Formula & Space group & Theory & Mean surface energy of the equilibrium shape [J/m²] & Share of the equilibrium shape on its main form of face [%] & Flatness of the equilibrium shape & Elongation of the equilibrium shape & Sphericity of the equilibrium shape & Formation energy of a 5 nm particle [eV per atom] \\
\hline
MnRuTe4 & P2/m & DFT (r2SCAN) & 0.50 & 34 & 1.16 & 1.1 & 0.92 & -0.226 \\
ZnZrNb2O8 & C2/c & DFT (r2SCAN) & 0.95 & 32 & 1.6 & 1.361 & 0.87 & -2.826 \\
Cu2BaO4 & I4_1/a, tetragonal & DFT (r2SCAN) & 0.92 & 31 & 1.53 & 1 & 0.91 & -1.303 \\
RbAlTe2 & I4/mcm & r²SCAN+rVV10 & 0.34 & 35 & 1 & 1.63 & 0.93 & -0.872 \\
chalcopyrite AlAgSe2 & - & r²SCAN+rVV10 & 0.55 & 49 & 1 & 1.19 & 0.92 & -0.605 \\